According to r2SCAN, tetragonal Y₃ZrIr₄ (P4/mmm) has a formation energy per atom of -0.88 eV per atom.
At the r2SCAN level, monoclinic LaMoBO₆ (P2₁/c) shows an energy above the convex hull of 1 meV per atom, a cohesive energy per atom of 6.47 eV per atom and a calculated density of 4.90 g/cc.
At the r2SCAN+rVV10 level, triclinic Hg(AsF₆)Br (P1) shows an electron effective mass along a of 0.20 m0, an electron effective mass at 5° from the c axis of 0.96 m0 and a m_e* at 5° from the (010) plane normal of 1.2 m0.
According to PBEsol+DMFT, tetragonal CoPt₃Ni₄ (P4/mmm) has a largest persistent d-electron local moment in the paramagnet of 1.578 Bohr magnetons and a largest instantaneous d-shell moment m_inst of 1.872 Bohr magnetons.
According to r2SCAN, hexagonal Th₅Sn₃ (P6₃/mcm) has a CIE L* of 80, an a* of 0.00, a CIE 1976 b* coordinate of 3 and a chroma C* of 3.
According to r2SCAN+U, trigonal Zn₃CoO₄ (P3m1) has a formation energy per atom of -1.59 eV per atom.
At the r2SCAN shifted to the HSE06 gap level, orthorhombic CsInSiO₄ (Imm2) shows a RI at 589 nm (along a) of 1.65, an index of refraction along b at a wavelength of 589 nm of 1.67 and a refractive index n_c at 589 nm of 1.66.
According to MACE-MPA-0 (machine-learned potential), orthorhombic Nb₂CuSi₂ (Immm) has a G_H of 105.0 GPa, a Young's modulus E in the Hill approximation of 271.4 GPa, a polycrystalline Poisson's ratio ν (Hill average) of 0.292, a polycrystalline longitudinal sound velocity of 7.100 km/s, a speed of sound (shear waves, polycrystal) of 3.850 km/s and a Debye temperature from elastic wave velocities of 526.7 K.
According to r2SCAN with HSE06 band edges, Hᵢ in clinopyroxene CaZnGe₂O₆ (C2/c) (under the most favorable growth conditions for the defect) has a formation energy for E_F in the middle of the band gap of 0.27 eV.
According to r2SCAN, tetragonal Ag₂BeGeS₄ (I4̄) (remark: signs depend on the cell's orientation) has a Pockels tensor component r41 of -3.42 pm/V, a Pockels tensor component r63 of -3.03 pm/V, a Pockels tensor component r13 of -1.77 pm/V and a Pockels tensor component r51 of -1.43 pm/V.
At the PET-OMAD-S (machine-learned potential) level, orthorhombic PtPd₂Cu (Cmcm) shows a G_H of 51.71 GPa, a Young's modulus E in the Hill approximation of 142.7 GPa, a polycrystalline Poisson's ratio ν (Hill average) of 0.379, a polycrystalline longitudinal sound velocity of 4.356 km/s, a speed of sound (shear waves, polycrystal) of 1.921 km/s and a Debye temperature from elastic wave velocities of 268.1 K.
At the r2SCAN level, RaPtTeO6 (P312) shows a mean Ra Bader volume of 30.4 Å³, a mean Pt Bader volume of 12.9 Å³, a mean Te Bader volume of 8.9 Å³ and a mean O Bader volume of 15.1 Å³.